First-principles data

Compound; Symmetry; Case; Theory; Site-averaged isomer shift δIS (rel. to InSb) [mm/s]
monoclinic Fe3PdSb8; P2/m, No. 10; antimony-121 Mössbauer spectra; r²SCAN; -0.58
monoclinic Ba3Ni2Sb4; C2/m, No. 12; antimony-121 Mössbauer spectra; r²SCAN+rVV10; 0.60
monoclinic Sb3AsTe6; P2_1/m, No. 11; antimony-121 Mössbauer spectra; r²SCAN+rVV10; -5.84
orthorhombic Sc5Sb4Se; Immm, No. 71; antimony-121 Mössbauer spectra; r²SCAN; 1.40
tetragonal La2ScPd4Sb3; P-4m2, No. 115; antimony-121 Mössbauer spectra; r²SCAN; 2.02